First-principles data

Within DFT-r2SCAN, Mg6GaBi in Amm2 is found to have an energy above hull of 130 meV/atom, a cohesive energy of 1.96 eV/atom, a states at Fermi level of 0.30 per eV per atom, an unenhanced Sommerfeld coefficient of 5.68 mJ/(mol K²), a density of 3.90 g/cm³ and a formation energy with spin-orbit coupling of -0.021 eV/atom. HfRhGa4 in Cmcm was studied in DFT-r2SCAN, where its energy above hull equals 103 meV/atom, its cohesive energy equals 4.30 eV/atom, its states at Fermi level equals 0.28 per eV per atom, its unenhanced Sommerfeld coefficient equals 3.96 mJ/(mol K²), its density equals 9.41 g/cm³ and its formation energy with spin-orbit coupling equals -0.440 eV/atom. Within DFT-r2SCAN, AgCu7F12 in Im-3 is found to have an energy above hull of 83 meV/atom, a cohesive energy of 3.60 eV/atom, a states at Fermi level of 0.57 per eV per atom, an unenhanced Sommerfeld coefficient of 27.0 mJ/(mol K²) and a density of 5.61 g/cm³. Within DFT-r2SCAN, La2Au in Cmc2_1 is found to have an energy above hull of 28 meV/atom, a cohesive energy of 4.36 eV/atom, a states at Fermi level of 0.92 per eV per atom, an unenhanced Sommerfeld coefficient of 6.54 mJ/(mol K²), a density of 8.16 g/cm³ and a formation energy with spin-orbit coupling of -0.625 eV/atom.